DFT results

Ca2Cr3O8 [#2] (for T = 300 K) was studied in r2SCAN+U, where its cubic forces at classical thermal displacements percent of harmonic equals 15, its four phonon percent of heat carrying phonons scattering equals 4 and its tunnelling percent of conductivity equals 4. Within DFT-r2SCAN, Zr2CuB2 [#65] is found to have a wavelength (dip in reflectance) of 520 nm and a reflectance (dip in reflectance) of 38 %. Pb4S3Se [C2/m] was studied in DFT-PBEsol (remark: doubtful), where its electron effective mass equals 0.13 m_e. Within DFT-r2SCAN, Ca3Cu2Zn2Si4 [#71] is found to have a unscreened plasma energy of free electrons of 4.11 eV, a least unscreened plasma energy over polarisations of 3.19 eV, a lowest plasmon of 14.33 eV, a sunlight absorbed by an opaque piece of 49 %, a daylight through a 10 nm film of 43 % and a width of hyperbolic range of 0.00 eV.